DFT results

Crystal	Method	Remark	Result
tetragonal NbP(001) deposited on cubic AlSb(110)	r²SCAN+rVV10 with HSE06 band edges	this method failed a lab check: a barrier's change between two metals on one substrate	electron barrier 1.10 eV; hole barrier 0.46 eV
ZrSi2 on CdS(0001)	r²SCAN with HSE06 band edges	this method failed a lab check: a barrier's change between two contacts on one III–V crystal; this method failed a lab check: a barrier's change between two nitrides or other such compounds on Si or Ge	electron barrier -0.159 eV; hole barrier 2.32 eV
amorphous Sc₀.₆Al₀.₄O₁.₅/GaN heterojunction	r²SCAN with hybrid band edges	a learned potential made the glass; this method failed a lab check: barrier for electrons	electron barrier 2.18 eV
tetragonal ZrH₂(112) deposited on cubic RuSi(100)	r²SCAN+rVV10 with HSE06 band edges	this method failed a lab check: a barrier's change between two metals on one substrate	electron barrier 0.43 eV; hole barrier 0.27 eV
Fd-3m HfMo2(111) on P63mc BeO(0001)A	r²SCAN+rVV10 with HSE06 band edges	this method failed a lab check: a barrier's change between two metals on one substrate	electron barrier 4.88 eV; hole barrier 4.72 eV
Cmcm Y3Ge4(001) on I4mm BaSrTi2O6(100) [perovskite (110)]	r²SCAN+rVV10 with HSE06 band edges	this method failed a lab check: a barrier's change between two metals on one substrate	electron barrier 0.0378 eV; hole barrier 3.27 eV
Ni₂Ge–CdSe(0001) interface	r²SCAN with HSE06 band edges	this method failed a lab check: a barrier's change between two contacts on one III–V crystal; this method failed a lab check: a barrier's change between two nitrides or other such compounds on Si or Ge	electron barrier -0.413 eV; hole barrier 1.83 eV
interface between In(101) and GaN(11−20)	r²SCAN+rVV10 with HSE06 band edges	-	electron barrier 1.15 eV
HfIr₃–ZnO(10-10) interface	r²SCAN with HSE06 band edges	this method failed its lab check	electron barrier -0.04 eV; hole barrier 2.54 eV
PdSb₂–3C-SiC(100) interface	r²SCAN with HSE06 band edges	this method failed its lab check	electron barrier 0.59 eV; hole barrier 1.63 eV
amorphous Al₀.₅Si₀.₅O₀.₃₉N₀.₉₁/GaN heterojunction	r²SCAN with hybrid band edges	a learned potential made the glass; this method failed a lab check: barrier for electrons	electron barrier 2.25 eV
I4/mcm W2B(001) on P63/mmc MoSe2(0001)	r²SCAN+rVV10 with HSE06 band edges	this method failed a lab check: a barrier's change between two metals on one substrate	electron barrier 0.57 eV; hole barrier 0.83 eV